DFT results

Compound; Space group; Functional; Result
Ag7Ga3; C2/m; r2SCAN meta-GGA; "C11 135 GPa; C12 87.2 GPa; C13 66.0 GPa; C22 110 GPa; C23 84.9 GPa; C33 133 GPa"
monoclinic manganese(II) metavanadate; -; r²SCAN+U; "B/G ratio 1.71; longitudinal acoustic velocity 5.82 km s⁻¹; transverse sound velocity 3.33 km s⁻¹; average sound velocity 3.70 km s⁻¹; TD 491 K; minimum phonon thermal conductivity 1.4 W/m-K"